DFT results

crystal  symmetry  system  method  γ_surf [J/m^2]
DyAsTe  Pnma  (102) slab, top layer As, then Te  r2SCAN  0.86
CuRu2O6  P321  (0001) surface  r2SCAN  1.35
Nb5Ir7  Pmm2  (012) surface  r2SCAN  2.62
Ca2ZrS4  Pbam  (001) slab  r2SCAN+rVV10  0.82
RbY2TlS4  P-6m2  (11-20) surface, 6.0 Å film  PBEsol  0.73
Ta4MoFe  P4/mmm  (001) slab, top layer half a layer of Fe, then Ta  r2SCAN  2.91
WMo2B2  Cmmm  (111) slab  r2SCAN  2.85
Ba4Nb2O9  P63/m  (0001) surface, ending in half a plane of Ba over 3 O  r2SCAN  0.64
CaPdSn  Pnma  (001) surface, ending in Ca over Pd  r2SCAN  1.06
ordered Mg0.25Cd0.75Te  Amm2  (124) slab  r2SCAN  0.30
NbV2  Fd-3m  (311) slab  r2SCAN+rVV10  2.98
CdSnSb2  I-42d  (111) surface  r2SCAN+rVV10  0.62
Co3GaGe2  P6/mmm  (0001) slab, top layer half a layer of Ge, then Co3Ga  r2SCAN  1.64
BaY2ZnO5  Pnma  (001) slab, top layer BaO, then Y  r2SCAN  1.26
NaVCl6  C2/c  (021) slab  r2SCAN+rVV10  0.18
TiVC  R3m  (11-20) surface, 6.0 Å film  PBEsol  3.30